{"compound": "tetragonal La2 Te4 Y1", "space_group": "I-42d, tetragonal", "method": "r2SCAN+rVV10", "states at the Fermi level [per eV per atom]": 0.80}
{"compound": "orthorhombic Cr1 La1 N2", "space_group": "Cmce, orthorhombic", "method": "r2SCAN", "states at the Fermi level [per eV per atom]": 0.39}
{"compound": "monoclinic Ge4 Hf2 Ta3", "space_group": "P21/c, monoclinic", "method": "r2SCAN", "states at the Fermi level [per eV per atom]": 0.32}
{"compound": "NdCo2In", "space_group": "Pmma", "method": "r2SCAN", "states at the Fermi level [per eV per atom]": 0.58}
{"compound": "hexagonal Cl1 Co2 La2", "space_group": "P-6m2, hexagonal", "method": "r2SCAN", "states at the Fermi level [per eV per atom]": 0.60}
{"compound": "tetragonal Al2 Co1 Cu1 Pt2 Ti2", "space_group": "P-4m2, tetragonal", "method": "r2SCAN", "states at the Fermi level [per eV per atom]": 0.23}
{"compound": "cubic Co4 Pt1 Ti1", "space_group": "F-43m, cubic", "method": "r2SCAN", "states at the Fermi level [per eV per atom]": 1.11}
{"compound": "tetragonal Au1 Ga1 Zr2", "space_group": "P4/mmm, tetragonal", "method": "r2SCAN", "states at the Fermi level [per eV per atom]": 0.93}
{"compound": "tetragonal Ba1 La1 Mn2 Se5", "space_group": "P4/mmm, tetragonal", "method": "r2SCAN+rVV10", "states at the Fermi level [per eV per atom]": 0.12}
{"compound": "monoclinic Au1 Sn1 Zn2", "space_group": "Cm, monoclinic", "method": "r2SCAN", "states at the Fermi level [per eV per atom]": 0.32}
{"compound": "tetragonal Pt9 Ti1 Zn2", "space_group": "P4/mmm, tetragonal", "method": "r2SCAN", "states at the Fermi level [per eV per atom]": 0.77}
{"compound": "Sr2Pt5Ag5", "space_group": "Pmmm", "method": "r2SCAN", "states at the Fermi level [per eV per atom]": 0.31}
{"compound": "orthorhombic Al12 Cr1 Fe1", "space_group": "Amm2, orthorhombic", "method": "r2SCAN", "states at the Fermi level [per eV per atom]": 0.27}
{"compound": "trigonal Au2 Ba1 Ca1 Ga2", "space_group": "P-3m1, trigonal", "method": "r2SCAN", "states at the Fermi level [per eV per atom]": 0.73}
{"compound": "orthorhombic Ag1 Au10 Ga2", "space_group": "Fmmm, orthorhombic", "method": "r2SCAN", "states at the Fermi level [per eV per atom]": 0.27}
{"compound": "rhombohedral Cr1 Fe11 Si4", "space_group": "R-3m, rhombohedral", "method": "r2SCAN", "states at the Fermi level [per eV per atom]": 0.61}